Computed values

Calculations on RbB2F7 in Cm with r²SCAN+rVV10 yield a net moment of 0.00 μB/formula unit.

Calculations on TlCu2Br3 in Cmcm with r²SCAN+rVV10 yield a net moment of 0.00 μB/formula unit.

Calculations on K2TiH5 in P4/mmm with HISS yield a net moment of 0.00 μB/formula unit.

Calculations on NiCuBe2 in Fm-3m with r2SCAN meta-GGA yield a net moment of 0.00 μB/formula unit.

Calculations on FrNiO2 in Cmce with r2SCAN meta-GGA yield a net moment of 0.00 μB/formula unit.

Calculations on La5Si3O13 in P6_3/m with r2SCAN meta-GGA yield a net moment of 0.00 μB/formula unit.

With HSEsol, we obtain for Pb11GaSn4Te16 in Cm a net moment of 0.00 μB/formula unit.

With HSE06+D3, we obtain for ZnAlAsSe in R3m a net moment of 0.00 μB/formula unit.

With revPBE, we obtain for Fe2CoIn in P4/mmm (remark: another spin order may be lower) a net moment of 6.31 μB/formula unit.

With DFT (PBEsol), we obtain for Cr2OSe in R-3m (remark: another spin order may be lower) a net moment of 7.52 μB/formula unit.

With rev-vdW-DF2, we obtain for SrZnOSe in R3m a net moment of 0.00 μB/formula unit.

With DFT (PBEsol), we obtain for SrAlGe in P6_3/mmc a net moment of 0.00 μB/formula unit.

Calculations on MnCuZn6 in P4/mmm with DFT (PBEsol) (remark: doubtful: it relaxed to a cell whose proportions differ from the given one's by over 8%) yield a net moment of 2.92 μB/formula unit.

Calculations on NiRh2O4 in I4_1md with r²SCAN+U yield a net moment of 0.00 μB/formula unit.

Calculations on delafossite LaCuO2 in R-3m with r²SCAN+D4 yield a net moment of 0.00 μB/formula unit.

Calculations on NdYSnS in I4_1md with r²SCAN+rVV10 (remark: 4f moments left out) yield a net moment of 0.00 μB/formula unit.

With HSE06 hybrid DFT, we obtain for Pr2Si2O7 in P2_1/c (remark: 4f moments left out) a net moment of 0.00 μB/formula unit.

With r2SCAN meta-GGA, we obtain for LuAsO4 in Cmcm a net moment of 0.00 μB/formula unit.

Calculations on Zr2TiPb2C2 in P-3m1 with r2SCAN meta-GGA yield a net moment of 0.00 μB/formula unit.

With r2SCAN meta-GGA, we obtain for LiNbO3-type FeInO3 a net moment of 0.00 μB/formula unit.

Calculations on KCaTa2O6 in Pmn2_1 with r2SCAN meta-GGA yield a net moment of 0.00 μB/formula unit.

With DFT (PBEsol), we obtain for SmLa in P4/mmm (remark: another spin order may be lower) a net moment of 6.42 μB/formula unit.

With r2SCAN meta-GGA, we obtain for La3ErO6 in R-3 (remark: 4f moments left out) a net moment of 0.00 μB/formula unit.

With r²SCAN+rVV10, we obtain for Cu4ZrTe4 in P-43m a net moment of 0.00 μB/formula unit.